Within r²SCAN, strontium yttrate (SrY2O4) [Cmcm, orthorhombic] is found to have a 50 K vibrational entropy of 9.8 J/(mol K), a 100 K vibrational entropy of 38.5 J/(mol K), a 200 K vibrational entropy of 103.6 J/(mol K), a 298 K vibrational entropy of 157.5 J/(mol K), a 600 K vibrational entropy of 268.1 J/(mol K) and a 1000 K vibrational entropy of 354.9 J/(mol K). Within r²SCAN, Cr3CoP4 [Pm, monoclinic] is found to have an energy above the hull (EAH) of 54 meV atom⁻¹, a cohesive energy of 4.10 eV atom⁻¹, a D(E_F) of 0.43 per eV per atom, a bare electronic specific heat coefficient γ of 8.00 mJ/(mol K²) and a ρ of 5.36 g/cm³. Within r2SCAN+U, NiTi2O5 [C2/c] is found to have a 50 K vibrational entropy of 4.0 J/(mol K), a 100 K vibrational entropy of 23.2 J/(mol K), a 200 K vibrational entropy of 79.2 J/(mol K), a 298 K vibrational entropy of 131.2 J/(mol K), a 600 K vibrational entropy of 249.6 J/(mol K) and a 1000 K vibrational entropy of 346.4 J/(mol K). Within r²SCAN, La2Ni2Ge [C2/c] is found to have an energy above the hull (EAH) of 59 meV atom⁻¹, a cohesive energy of 4.75 eV atom⁻¹, a D(E_F) of 0.40 per eV per atom, a bare electronic specific heat coefficient γ of 4.75 mJ/(mol K²) and a ρ of 7.70 g/cm³.